Simulation summary

1. Ti3Mn2Si3 (P63/mcm): r2SCAN average energy of a set of vacancies 1.96 eV
2. CaMg4Cu2 (P42/mnm): r2SCAN average energy of a set of vacancies 1.16 eV
3. Ca2NiSi3 (Fddd): PBEsol average energy of a set of vacancies 2.15 eV